Calculated properties

With DFT-HSE06, we obtain for SnMnF6 in #2 a magnetic moment per formula unit of 0.00 μB. With DFT-r2SCAN, we obtain for LiBH4 in F-43m a magnetic moment per formula unit of 0.00 μB.